When Nd2Zn5Pb (Cmcm) is calculated with DFT-r2SCAN, the mean interband ε2 from 800 to 2500 nm is 38.
We ran r2SCAN+rVV10 on hexagonal CdS (0001)A with an YCo5 (0001) overlayer and found that its shortest distance across is 2.42 Å and its interface dipole is -0.54 eV.
When a ZrNi contact on c-BN (110) is calculated with DFT-r2SCAN, the interface energy is 2.95 J/m².
We ran r2SCAN+U on FeSbO4 (iron antimonate) (Cmmm) and found that its mean phonon frequency (Fe) is 247 cm-1, its mean phonon frequency (Sb) is 237 cm-1 and its mean phonon frequency (O) is 468 cm-1.
When B2 CoGa (Pm-3m) is calculated with r2SCAN, for the best-conducting or the mean polarisation (remark: above a zero of ε1 at 1.49 eV that is too damped to count), the energy of the lowest plasmon for the best-conducting or the mean polarisation is 18.56 eV.
We ran DFT-r2SCAN on Sc5RhIr4 (P4/mmm) and found that its shear modulus is 75.6 GPa, its Young's modulus is 198 GPa, its Poisson ratio is 0.31, its density is 11 g/cm³, its hydrostatic bulk modulus is 175 GPa and its universal anisotropy index is 0.07.
We ran DFT-r2SCAN on Ba3MgPtO6 (R-3c) (at T = 600 K) and found that its lattice thermal conductivity (a) is 2.2 W/(m K), its lattice thermal conductivity (b) is 2.2 W/(m K) and its lattice thermal conductivity (c) is 3.4 W/(m K).
When Sr23SiO24 (Amm2) is calculated with DFT-HSE06, the calculated band gap is 2.78 eV.
We ran DFT-r2SCAN on the (Ag_Zn–Li_i) defect complex in wurtzite zinc oxide and found that its binding energy (positive if they attract) (Ag_Zn(0) + Li_i(+1) → Ag_Zn–Li_i(+1)) is 0.36 eV and its binding energy (positive if they attract) (Ag_Zn(-1) + Li_i(+1) → Ag_Zn–Li_i(0)) is 0.83 eV.
We ran r2SCAN+U+rVV10 shifted to the HSE06 gap on Rb2LiVBr6 (C2/m) and found that its onset of direct absorption at 1 per μm is 2.79 eV, its calculated onset above band gap is 0.02 eV, its onset of direct absorption at 10 per μm is 3.32 eV, its direct absorption at 589 nm is 0.00 per μm and its efficiency of an ideal solar cell 0.5 μm thick by direct absorption is 5.1 %.
When the point defect Sr_i in Sr2(NO3)(OH)3 (P-62m) is calculated with r2SCAN with HSE06 band edges (remark: further charges may be stable), the transition level above valence band (+2/+1) is 2.20 eV and the transition level below conduction band (+2/+1) is 2.54 eV.
When In2GaBi (P4/mmm) is calculated with r2SCAN+rVV10, the states at Fermi level with spin-orbit coupling is 0.52 per eV per atom.
We ran MACE-MPA-0 (machine-learned potential) on TiNbAl6 (Cmmm) and found that its formation energy is -0.42 eV per atom.
We ran PBE0 on the (F_O–V_O) defect complex in zircon-type hafnium silicate (remark: the host may rearrange around F_O(-1)) and found that its binding energy (positive if they attract) (F_O(-1) + v_O(0) → F_O–v_O(-1)) is 0.19 eV, its binding energy (positive if they attract) (F_O(-1) + v_O(-1) → F_O–v_O(-2)) is 0.38 eV and its binding energy (positive if they attract) (F_O(-1) + v_O(-2) → F_O–v_O(-3)) is -0.08 eV.
We ran DFT-r2SCAN on Zn2TiO4 (zinc orthotitanate) (C2/m) and found that its mean distance from the Ti site to its 6 nearest neighbours is 1.982 Å.
When Sr4SnO5 (Cm) is calculated with DFT-r2SCAN, the volume is 17.2 Å³ per atom.
We ran DFT-r2SCAN on KNd(CO3)2 (10-1) (Pmn2_1) and found that its surface energy is 0.48 J/m².
We ran r2SCAN with HSE06 band edges on the point defect Ho_Ca in CaSi(BO3)2 (R-3) (defect formation energy minimized over growth conditions) and found that its formation energy with Fermi level at valence band top (charge +1) is -3.73 eV, its formation energy with Fermi level at valence band top (charge 0) is 2.97 eV, its formation energy with Fermi level at valence band top (charge -1) is 9.75 eV, its formation energy with Fermi level at valence band top (charge -2) is 16.99 eV and its formation energy with Fermi level at valence band top (charge -3) is 24.39 eV.
We ran WC on Ga2BP3 (P3m1) (remark: doubtful: it includes the strain energy of another functional's geometry) and found that its formation energy is -0.19 eV per atom.
We ran DFT-r2SCAN on KB2NbO6 (R-3) (remark: doubtful) and found that its hole mass (harmonic mean over directions) is 3.549 m_e.
We ran DFT-HSE06 on Na on Zn's site in NaZnPO4 (P21/c) (remark: further charges may be stable) and found that its transition level above valence band (0/-1) is 0.77 eV and its transition level below conduction band (0/-1) is 5.10 eV.
When the interface between Ir (111) and Ga2O3 (010) (β-gallia type) is calculated with r2SCAN+rVV10 (remark: this method failed a lab check: a work of adhesion's change between two substrates), the work of separation is 2.12 J/m², the work of adhesion (at most twice the metal's surface energy) is 2.12 J/m² and the contact angle is 106 degrees.
When Na4Co3PaO8 (C2/m) is calculated with r2SCAN+U, the mean Bader charge (Na) is 0.86 e, the mean Bader charge (Co) is 1.45 e, the mean Bader charge (Pa) is 2.81 e and the mean Bader charge (O) is -1.33 e.
We ran DFT-r2SCAN on Ti4SbAsN2 (P-6m2) and found that its shear modulus is 75.9 GPa, its Young's modulus is 198 GPa, its Poisson ratio is 0.31, its density is 6.32 g/cm³, its hydrostatic bulk modulus is 172 GPa and its universal anisotropy index is 0.87.